DFT results

We ran r2SCAN on YBi3V4O16 [#21] and found that its shortest V–O bond length is 1.71 Å, its shortest Y–O bond length is 2.32 Å and its shortest Bi–O bond length is 2.36 Å. We ran r2SCAN on YbPtIn [#189] and found that its shortest Pt–In bond length is 2.78 Å and its shortest Yb–Pt bond length is 3.03 Å.